* terbium nickel neptunium oxide TbNiNpO6 (P-31c): r²SCAN+U Ni spin moment magnitude (with SOC, without 4f moments) 1.66 μB
* Sr2TmWO6 (C2/m): r²SCAN+U W spin moment magnitude (with SOC, without 4f moments) 0.41 μB